Computed values

[DFT (r2SCAN)] Nb₅Si [Cmmm]: volume of the conventional unit cell = 206.4 Å³, number of atoms in the cell = 12
[PBE+D3(BJ)] InTeI [P2₁/c]: unit cell volume = 422.5 Å³, number of atoms in the cell = 12
[MACE-MPA-0 (machine-learned potential)] PtSeTe [P3m1]: unit-cell volume = 71.64 Å³, number of formula units Z = 1, volume per atom = 23.88 Å³
[SevenNet-0 (machine-learned potential)] AuAgS₂ [C2/m]: cell volume = 180.1 Å³, number of formula units Z = 2
[DFT (r2SCAN)] Na2PdH4 [P4/mmm]: unit cell volume = 88.76 Å³, number of atoms in the cell = 7
[DFT (r2SCAN)] Mn₄NaKP₄ [P4/mmm]: unit-cell volume = 190.1 Å³, number of formula units Z = 1, volume per atom = 19.01 Å³
[MACE-MPA-0 (machine-learned potential)] Co₃Fe₅ [I4/mmm]: cell volume (16 atoms) = 187.4 Å³
[DFT-PBE] ZrO₂ [P6₃/mmc]: unit cell volume = 64.44 Å³, number of formula units Z = 2, volume per atom = 10.74 Å³
[PBEsol+U] Ti₂Sr₂O₅ [P4/mmm]: unit cell volume = 118.4 Å³, number of formula units Z = 1
[r2SCAN-L] PdCoAs [P4/nmm]: unit cell volume = 83.99 Å³, number of formula units Z = 2
[PET-OMAD-S (machine-learned potential)] AgTeO [P1]: cell volume V = 114.6 Å³, number of atoms in the cell = 6
[DFT-PBEsol] ZnTiMg [P4/nmm]: cell volume V (6 atoms) = 103.4 Å³, volume per atom = 17.23 Å³
[DFT (r2SCAN)] Nb4SeS3 [P-6m2]: unit cell volume (8 atoms) = 130.0 Å³, volume per atom = 16.24 Å³
[SCAN] Pb₄C₃Ge [Amm2]: unit-cell volume (16 atoms) = 355.0 Å³
[DFT-PBEsol] In₂MgP₂ [P6₃/mmc]: unit cell volume = 224.3 Å³, number of atoms in the cell = 10
[DFT (r2SCAN)] AlSiS4 [I-4]: unit cell volume = 267.7 Å³, number of formula units Z = 2
[GAM] SnCrSrCdO₆ [F-43m]: unit cell volume (40 atoms) = 505.4 Å³
[DFT-PBEsol] Mo₂W₂Nb [Fmm2]: unit cell volume = 316.3 Å³, number of atoms in the cell = 20
[DFT (r2SCAN)] CaAuF5 [P-1]: cell volume = 118.7 Å³, number of atoms in the cell = 7
[hybrid DFT (HSE06)] V₂TiC₂N [C2]: conventional cell volume = 107.3 Å³, number of formula units Z = 2, volume per atom = 8.944 Å³
[rMS-RPBEl] Au₂Cs₄PAs [Amm2]: unit cell volume = 634.2 Å³, number of formula units Z = 2
[r2SCAN+rVV10] BeHoCsS₃ [Cmcm]: volume of the unit cell = 608.4 Å³, number of atoms in the cell = 24
[Stillinger-Weber (force field)] HgCd₃SeTe₃ [Cm]: conventional cell volume (16 atoms) = 517.0 Å³
[HSE06+D3(BJ)] C₁₆H₆Cl₂N₄ [P2₁/c]: volume of the conventional unit cell (Z = 2) = 640.6 Å³, volume per atom = 11.44 Å³